Mo4Sn3PbO16 (space group R3) by DFT-PBEsol -> relative permittivity εr (electronic contribution, averaged over directions) 4.649, zero-frequency electronic refractive index (directional average) 2.156, Δn (ne − no) 0.017
β-AlGaO3, interstitial gallium (Ga(i)), under the most favorable growth conditions for the defect by r²SCAN with HSE06 band edges (remark: further charges may be stable) -> charge-state +1 formation energy (EF at the VB maximum) 2.47 eV
ordered Fe2As0.5P0.5 (space group Imma) by DFT-r2SCAN (remark: not the ground state) -> DOS within ~0.4 eV of EF 0.609 states/eV per atom, spin polarization around the Fermi energy -40.92 %, largest single-site spin moment (m_max) 2.972 μB
Ba5AuP2O (space group Cmc21) by r²SCAN+rVV10 -> convex hull distance ΔE_hull 65 meV/atom, cohesive energy per atom 4.21 eV per atom, ρ 5.79 g/cm3, E_form (SOC) -1.440 eV per atom
Ba3GeS5 (space group I4/mcm) by r²SCAN+rVV10 shifted to the HSE06 gap -> refractive index perpendicular to the c axis at 589 nm 2.34, refractive index at 589 nm for light polarized along c 2.36
CuGe2As3 (space group Cc), silicon-on-germanium substitution (Si(Ge)) (site 1 of 2), 1 in every 12 substituted by DFT-r2SCAN -> energy of substitution -0.09 eV
Co9MoTa2 (space group R3m) by MACE-MPA-0 (machine-learned potential) -> E_f -0.16 eV per atom
SnO5S (space group P4122) by DFT-HSE06 -> V/N 12.8 A^3/atom
ZrCa3Si2O9 (space group P21/c), antisite silicon on the zirconium sublattice (Si(Zr)), under the most favorable growth conditions for the defect by r²SCAN with HSE06 band edges (remark: further charges may be stable) -> charge-state 0 formation energy (EF at the VB maximum) 2.20 eV
V2ZrS5 (space group C2/m) by r²SCAN+rVV10 (remark: the magnetic order is undecided) -> maximum on-site magnetic moment 1.90 μB, magnetization 0.29 T, modulus of the electron spin polarization P(EF) 58 %, E(lowest non-FM order) − E(FM) 0.0 meV per magnetic atom
Nb2SrS4 (space group Pbcm) by DFT-HSE06 -> calculated smallest valence-to-conduction band separation at the same k-point 1.53 eV, bandgap calculated with spin–orbit coupling (SOC) 1.15 eV
MgAg2F4 (space group Cmmm) by DFT-r2SCAN -> convex hull distance ΔE_hull 41 meV/atom, cohesive energy per atom 3.84 eV per atom, ρ 5.75 g/cm3